{"compound": "hexagonal C2 Ga1 Sn1 V4", "space_group": "P-6m2", "method": "r2SCAN", "bulk modulus [GPa]": 167}
{"compound": "Ho2Ge2O7", "space_group": "C2/m", "method": "r2SCAN", "bulk modulus [GPa]": 138}
{"compound": "tetragonal Al2 Mo1 V5", "space_group": "I4/mmm", "method": "r2SCAN", "bulk modulus [GPa]": 154}
{"compound": "Y3RuZn2", "space_group": "Cmmm", "method": "r2SCAN", "bulk modulus [GPa]": 78}
{"compound": "EuAuIn2", "space_group": "Cmcm", "method": "r2SCAN", "bulk modulus [GPa]": 61}
{"compound": "NbSi5Mo2Ru4", "space_group": "I4/mmm", "method": "PET-OMAD-S (machine-learned potential)", "bulk modulus [GPa]": 245}
{"compound": "rhombohedral Cr3 Hf2 W1", "space_group": "R-3m", "method": "PBEsol", "bulk modulus [GPa]": 212}
{"compound": "trigonal Cs1 H6 In1 Li1 Rb1", "space_group": "P3m1", "method": "PBEsol", "bulk modulus [GPa]": 18}
{"compound": "rhombohedral Au3 Pt9 Sb16 Y3 Zr9", "space_group": "R3m", "method": "r2SCAN", "bulk modulus [GPa]": 85}
{"compound": "orthorhombic O7 Ra2 U2", "space_group": "Imma", "method": "r2SCAN+U", "bulk modulus [GPa]": 111}
{"compound": "orthorhombic Ba1 S3 Sr2", "space_group": "Immm", "method": "r2SCAN+rVV10", "bulk modulus [GPa]": 51}
{"compound": "orthorhombic Au2 Ba1 S4 Sn1", "space_group": "I222", "method": "r2SCAN+rVV10", "bulk modulus [GPa]": 35}
{"compound": "marcasite-type MnSb2", "space_group": "Pnnm", "method": "r2SCAN", "bulk modulus [GPa]": 54}
{"compound": "Sr6Ca2YO9", "space_group": "P-31m", "method": "r2SCAN+rVV10", "bulk modulus [GPa]": 108}
{"compound": "cubic Nb6 Pd1 Ta1", "space_group": "Pm-3", "method": "PBEsol", "bulk modulus [GPa]": 193}
{"compound": "cubic Cr4 Cu1 Fe1 S4 Se4", "space_group": "F-43m", "method": "r2SCAN", "bulk modulus [GPa]": 83}
{"compound": "Nb4VCu5", "space_group": "P4/mmm", "method": "SevenNet-l3i5 (machine-learned potential)", "bulk modulus [GPa]": 161}
{"compound": "Nb5Ni", "space_group": "P4/mmm", "method": "HSEsol", "bulk modulus [GPa]": 196}
{"compound": "rhombohedral Br1 Eu2 P1", "space_group": "R-3m", "method": "r2SCAN+rVV10", "bulk modulus [GPa]": 38}
{"compound": "trigonal Eu1 Li2 O4 Si1", "space_group": "P3121", "method": "r2SCAN", "bulk modulus [GPa]": 98}
{"compound": "YMn2PbSi", "space_group": "I4mm", "method": "MACE-MPA-0 (machine-learned potential)", "remark": "not the ground state", "bulk modulus [GPa]": 62}
{"compound": "La2CoPt3Si4", "space_group": "P-4m2", "method": "r2SCAN", "bulk modulus [GPa]": 143}
{"compound": "rhombohedral C3 Hf2 Nb2", "space_group": "R-3m", "method": "r2SCAN", "bulk modulus [GPa]": 238}
{"compound": "tetragonal Ge2 Ti3 Zr1", "space_group": "I4mm", "method": "r2SCAN", "bulk modulus [GPa]": 130}
{"compound": "MgSiPAs", "space_group": "I212121", "method": "r2SCAN", "bulk modulus [GPa]": 73}
{"compound": "orthorhombic Mo2 Nb1 Si6", "space_group": "C222", "method": "PET-MAD-S 1.6 (machine-learned potential)", "bulk modulus [GPa]": 169}
{"compound": "orthorhombic Al2 H3 N3", "space_group": "Cmc21", "method": "r2SCAN", "bulk modulus [GPa]": 65}
{"compound": "Nb2CrB2", "space_group": "P4/mbm", "method": "r2SCAN", "bulk modulus [GPa]": 268}
{"compound": "BaAl2Ge2", "space_group": "Pnma", "method": "r2SCAN", "bulk modulus [GPa]": 58}
{"compound": "tetragonal Co8 V1", "space_group": "I4/mmm", "method": "r2SCAN", "bulk modulus [GPa]": 198}
{"compound": "trigonal Cu2 Rh1 Sc3", "space_group": "P-3m1", "method": "r2SCAN", "bulk modulus [GPa]": 111}
{"compound": "Sc7Ga3N2", "space_group": "Cmmm", "method": "r2SCAN", "bulk modulus [GPa]": 102}